DFT results

SnWO5 (space group I4mm) was studied in optB88-vdW, where its unit cell volume (Z = 2) equals 270.0 Å³ and its volume per atom equals 19.28 Å³.

CsCuC2 (space group P4/mmm) was studied in SevenNet-0 (machine-learned potential), where its unit cell volume (4 atoms) equals 116.1 Å³.

Within PBEsol+D3(BJ), AsNaSe2 (space group R-3m) is found to have a unit cell volume (hexagonal axes) of 258.4 Å³ and a number of formula units Z of 3.

AsGe5Nb3 (space group C2) was studied in GGA-PBEsol, where its unit cell volume (Z = 2) equals 286.5 Å³.

ZrTi3O8 (space group Immm) was studied in rigid-ion Morse (force field), where its unit cell volume equals 266.0 Å³ and its number of formula units Z equals 2.

Al5PtCo2 (space group I4/mmm) was studied in EAM (force field) (remark: doubtful: it relaxed to a cell whose proportions differ from the given one's by over 8%), where its unit cell volume equals 232.9 Å³ and its number of formula units Z equals 2.

Within r²SCAN, Cu3RbTe2 (space group C2/m) is found to have a unit cell volume of 586.3 Å³ and a number of atoms in the cell of 24.

Hf2NPS (space group P3m1) was studied in r2SCAN+rVV10, where its unit cell volume equals 1332 Å³, its number of atoms in the cell equals 80 and its volume per atom equals 16.65 Å³.

Within r²SCAN, CoGe2 (space group I4/mcm) is found to have a unit cell volume (12 atoms) of 164.4 Å³ and a volume per atom of 13.70 Å³.

Within LAK, AlFe3Si (space group Pm-3m) (remark: doubtful) is found to have a unit cell volume of 77.27 Å³ and a number of atoms in the cell of 5.

Within r2SCAN+D3(BJ), HfTaTe (space group P4/nmm) is found to have a unit cell volume (6 atoms) of 136.3 Å³ and a volume per atom of 22.71 Å³.

Within r²SCAN, HfMo4NbW2 (space group P4/mmm) is found to have a unit cell volume of 131.6 Å³, a number of formula units Z of 1 and a volume per atom of 16.45 Å³.